DFT results

[r2SCAN+U+rVV10] MnSn2F6 in P-3m1: magnetisation = 0.43 T
[r2SCAN+U+rVV10] V6O5F19 in Cm: shear modulus = 25.2 GPa, Young's modulus = 59.1 GPa, Poisson ratio = 0.17, density = 3.48 g/cm³, hydrostatic bulk modulus = 25.7 GPa, universal anisotropy index = 1.2
[r2SCAN meta-GGA] CrTi3Te6 in C2/m, (20-1) face: surface energy = 0.28 J/m2
[r2SCAN+rVV10 with HSE06 band edges] AgInTeSe in Cc, Fe_{In} center, at the chemical potential limit most favorable to the defect: formation energy with Fermi level in mid gap = 0.49 eV